MgIrSi2 (space group Cmcm, No. 63) was studied in r2SCAN meta-GGA, where its bare Drude plasma energy equals 4.66 eV, its smallest principal value of unscreened ħω_p equals 3.85 eV, its position of the lowest plasmon resonance equals 20.09 eV, its solar absorptance αs (opaque) equals 50 %, its T_lum (film thickness 10 nm) equals 34 % and its hyperbolic spectral bandwidth Δ(ħω) equals 0.00 eV. Within r2SCAN meta-GGA, La2YScS4 (space group P2/m, No. 10) is found to have a bare Drude plasma energy of 5.16 eV, a smallest principal value of unscreened ħω_p of 5.02 eV, a position of the lowest plasmon resonance of 12.23 eV, a localised surface plasmon Q factor (−ε1/ε2) for 633 nm light of 1.9, a solar absorptance αs (opaque) of 33 % and a T_lum (film thickness 10 nm) of 76 %. Within r2SCAN meta-GGA, Ti2Ir3In2 (space group R-3m) is found to have a bare Drude plasma energy of 3.63 eV, a smallest principal value of unscreened ħω_p of 3.44 eV, a position of the lowest plasmon resonance of 13.50 eV, a solar absorptance αs (opaque) of 51 %, a T_lum (film thickness 10 nm) of 24 % and a hyperbolic spectral bandwidth Δ(ħω) of 0.00 eV. Within r2SCAN meta-GGA, Pd2CuGa (space group P4/mmm, No. 123) is found to have a bare Drude plasma energy of 4.59 eV, a smallest principal value of unscreened ħω_p of 3.95 eV, a localised surface plasmon Q factor (−ε1/ε2) for 633 nm light of 0.37, a solar absorptance αs (opaque) of 35 %, a T_lum (film thickness 10 nm) of 25 % and a hyperbolic spectral bandwidth Δ(ħω) of 0.00 eV. Ba2NiIrSi2 (space group P-4m2, No. 115) was studied in r²SCAN+rVV10, where its bare Drude plasma energy equals 2.87 eV, its smallest principal value of unscreened ħω_p equals 2.02 eV, its position of the lowest plasmon resonance equals 10.76 eV, its localised surface plasmon Q factor (−ε1/ε2) for 633 nm light equals 0.09, its solar absorptance αs (opaque) equals 51 % and its T_lum (film thickness 10 nm) equals 42 %. Within r2SCAN meta-GGA, Y2Ni2Au (space group Cmmm, No. 65) is found to have a bare Drude plasma energy of 4.57 eV, a smallest principal value of unscreened ħω_p of 4.45 eV, a position of the lowest plasmon resonance of 12.50 eV, a localised surface plasmon Q factor (−ε1/ε2) for 633 nm light of 0.27, a solar absorptance αs (opaque) of 40 % and a T_lum (film thickness 10 nm) of 28 %. Y2Rh5InGa2 (space group P4/mbm, No. 127) was studied in r2SCAN meta-GGA, where its bare Drude plasma energy equals 3.71 eV, its smallest principal value of unscreened ħω_p equals 2.70 eV, its position of the lowest plasmon resonance equals 12.01 eV, its localised surface plasmon Q factor (−ε1/ε2) for 633 nm light equals 0.19, its solar absorptance αs (opaque) equals 43 % and its T_lum (film thickness 10 nm) equals 27 %. Y4IrPd2 (space group R-3m) was studied in r2SCAN meta-GGA, where its bare Drude plasma energy equals 3.61 eV, its smallest principal value of unscreened ħω_p equals 3.31 eV, its position of the lowest plasmon resonance equals 11.21 eV, its localised surface plasmon Q factor (−ε1/ε2) for 633 nm light equals 0.28, its solar absorptance αs (opaque) equals 44 % and its T_lum (film thickness 10 nm) equals 40 %. Within r2SCAN meta-GGA, HoPtGe (space group Pnma, No. 62) is found to have a bare Drude plasma energy of 4.17 eV, a smallest principal value of unscreened ħω_p of 3.68 eV, a position of the lowest plasmon resonance of 16.33 eV, a solar absorptance αs (opaque) of 49 %, a T_lum (film thickness 10 nm) of 34 % and a hyperbolic spectral bandwidth Δ(ħω) of 0.00 eV. Y6Ir2AuTe3 (space group C2/m, No. 12) was studied in r²SCAN+rVV10, where its bare Drude plasma energy equals 2.89 eV, its smallest principal value of unscreened ħω_p equals 2.77 eV, its position of the lowest plasmon resonance equals 14.24 eV, its solar absorptance αs (opaque) equals 57 %, its T_lum (film thickness 10 nm) equals 53 % and its hyperbolic spectral bandwidth Δ(ħω) equals 0.00 eV. PtAg2Ga8 (space group C2/m) was studied in r2SCAN meta-GGA, where its bare Drude plasma energy equals 5.31 eV, its smallest principal value of unscreened ħω_p equals 4.59 eV, its position of the lowest plasmon resonance equals 13.98 eV, its localised surface plasmon Q factor (−ε1/ε2) for 633 nm light equals 0.39, its solar absorptance αs (opaque) equals 28 % and its T_lum (film thickness 10 nm) equals 12 %. NiAu2Zn (space group P4mm, No. 99) was studied in r2SCAN meta-GGA, where its bare Drude plasma energy equals 6.50 eV, its smallest principal value of unscreened ħω_p equals 6.23 eV, its localised surface plasmon Q factor (−ε1/ε2) for 633 nm light equals 0.50, its solar absorptance αs (opaque) equals 31 %, its T_lum (film thickness 10 nm) equals 30 % and its hyperbolic spectral bandwidth Δ(ħω) equals 0.00 eV.